DFT results

At the r2SCAN level, tin diselenide (Pbca, no. 61) (remark: doubtful) shows a conventional cell volume of 355.9 Å³ and a number of formula units Z of 4. According to SevenNet-l3i5 (machine-learned potential), Cd₂STe (P3m1, no. 156) has a conventional cell volume of 124.2 Å³ and a number of formula units Z of 1. According to r2SCAN, Ga₂Al₂PSb₂As (C2, no. 5) has a conventional cell volume of 401.3 Å³ and a number of atoms in the cell of 16. At the r2SCAN level, TaFeP (Pnma, no. 62) shows a conventional cell volume (Z = 4) of 149.2 Å³. According to PET-OMat-S (machine-learned potential), AlNb₂AsS₄ (P3̄m1, no. 164) has a conventional cell volume of 152.8 Å³, a number of formula units Z of 1 and a volume per atom of 19.10 Å³. According to r2SCAN, U₂Zr₆P₉ (P3̄1m, no. 162) has a conventional cell volume of 349.4 Å³ and a number of atoms in the cell of 17. At the r2SCAN level, Ta₄Ru₂C (Fd3̄m, no. 227) shows a conventional cell volume (112 atoms) of 1681 Å³ and a volume per atom of 15.01 Å³. At the PET-OMAD-S (machine-learned potential) level, TaV₂Ga (P4/mmm, no. 123) shows a conventional cell volume of 58.05 Å³ and a number of atoms in the cell of 4.